At the optB86b-vdW level, MgZnScAlS₅ (Pm, No. 6) shows a unit-cell volume (18 atoms) of 384.1 Å³ and a volume per atom of 21.34 Å³.
According to r2SCAN meta-GGA, PbTi₂O₆ (C2/m, No. 12) has a unit-cell volume of 217.1 Å³ and a number of atoms in the cell of 18.
According to DFT (PBE), wurtzite InN (P63mc) has a unit-cell volume of 66.09 Å³ and a number of formula units Z of 2.
At the PET-OMat-S (machine-learned potential) level, AgNbSe₃ (Cmcm, No. 63) shows a unit-cell volume (Z = 4) of 434.2 Å³.
According to r2SCAN meta-GGA, TiWCo6 (P4/mmm) has a unit-cell volume of 91.04 Å³ and a number of formula units Z of 1.
According to DFT (PBEsol), Ca₂LiGa₃Al₄ (P4̄m2, No. 115) has a unit-cell volume of 195.9 Å³ and a number of atoms in the cell of 10.
At the DFT (PBEsol) level, FePb₃SeTe₃ (R3m, No. 160) (remark: not the ground state) shows a unit-cell volume (hexagonal axes, Z = 3) of 686.5 Å³.
At the DFT-LDA level, RuMn (P4/mmm, No. 123) shows a unit-cell volume (2 atoms) of 23.60 Å³.
At the DFT (PBE) level, Cd3ZnTe4 (P-43m) shows a unit-cell volume of 275.7 Å³ and a number of formula units Z of 1.
At the DFT (PBE) level, Pb₂TiSnO₆ (I4/m, No. 87) shows a unit-cell volume (Z = 2) of 268.8 Å³.
At the r2SCAN meta-GGA level, Hf₄C₃O (Cmmm, No. 65) shows a unit-cell volume (16 atoms) of 196.6 Å³.
According to DFT (PBEsol), AuCuSnBi (P3m1, No. 156) has a unit-cell volume (4 atoms) of 87.12 Å³ and a volume per atom of 21.78 Å³.
According to DFT-LDA, H₈N₂IBr (P4mm, No. 99) has a unit-cell volume (12 atoms) of 134.4 Å³ and a volume per atom of 11.20 Å³.
According to rMS-RPBEl, BaNi₂Cd (R3̄m, No. 166) has a unit-cell volume (hexagonal axes, 12 atoms) of 279.1 Å³ and a volume per atom of 23.26 Å³.
At the r2SCAN meta-GGA level, chalcopyrite silver gallium telluride shows a unit-cell volume (Z = 4) of 489.1 Å³.
At the MACE-MPA-0 (machine-learned potential) level, CsKMnF₂Cl₄ (I4̄m2, No. 119) shows a unit-cell volume of 500.9 Å³, a number of formula units Z of 2 and a volume per atom of 27.83 Å³.